| crystal | symmetry | case | theory | remark | result |
|---|---|---|---|---|---|
| AlCa2NaSe4 | Pmn21 | - | r2SCAN, of the electrons alone, at long wavelengths | - | refractive index anisotropy (Δn) 0.093; index of refraction (n) 2.216 |
| ScY7O12 | C2/c | at 300 K | r2SCAN | - | median free path of the heat carriers 100 nm; median group velocity of heat-carrying phonons 3.4 km s⁻¹; median τ_ph (heat carriers) 20 ps |
| ordered Hf0.5Ti1.5C | P63/mmc | neutral C interstitial, 48-atom cell | r2SCAN | doubtful: the cells may differ in a second way, such as a distortion that only some of them made, so their differences needn't come from the stated change | average DOS within approximately ±0.4 eV of the Fermi level 0.536 states/eV per atom |
| Mo3Si/GaP(110) interface | - | - | r2SCAN | - | interfacial energy σ 1.19 J m⁻² |
| scandium monotelluride | P63/mmc | +1.5% biaxial strain in the (10-10) plane, other dimensions held | optB88-vdW | - | calculated band gap 0.00 eV |
| Ba3As2P4N8O6 | P-1 | - | PBEsol | doubtful | orientationally averaged effective hole mass (harmonic average) 1.592 m_0 |
| Y4AsPSe2 | P2/m | - | r2SCAN | - | lightness in the CIE L*a*b* color space 47; a* value -10; CIELAB b* -16; C*_ab 19 |
| PbSb2O6-type calcium metaantimonate | - | - | r2SCAN | - | modulus of elasticity in shear 57.4 GPa; Young's modulus 147 GPa; Poisson's ratio 0.28; crystallographic density D_x 5.24 g/cm³; bulk modulus B 96.8 GPa; A^U 0.89 |